Q: What does HISS give for the Sc-Fe-Pd compound Sc5FePd4 [P4/mmm]?
A: The unit cell volume is 173.6 Å³ and the number of atoms in the cell is 10.

Q: What does DFT-r2SCAN give for TiPd6In5 [Cmmm]?
A: The unit cell volume (24 atoms) is 411.1 Å³.